First-principles data

Ba5Al5P in P-6m2 / r²SCAN / ε″ (interband, 3 eV): 14 / ε″ (interband, 5 eV): 4.1
LaMgAu2Zn in I-4m2 / r²SCAN / ε″ (interband, 0.5 eV): 85 / ε″ (interband, 0.75 eV): 47 / ε″ (interband, 1 eV): 35 / ε″ (interband, 1.25 eV): 22 / ε″ (interband, 1.5 eV): 15 / ε″ (interband, 2 eV): 13
rhombohedral Ni3C / r²SCAN / ε″ (interband, 3 eV): 14 / ε″ (interband, 5 eV): 8.0
CaAuIn in Pnma / r²SCAN / ε″ (interband, 0.5 eV): 59 / ε″ (interband, 0.75 eV): 46 / ε″ (interband, 1 eV): 36 / ε″ (interband, 1.25 eV): 30 / ε″ (interband, 1.5 eV): 21 / ε″ (interband, 2 eV): 18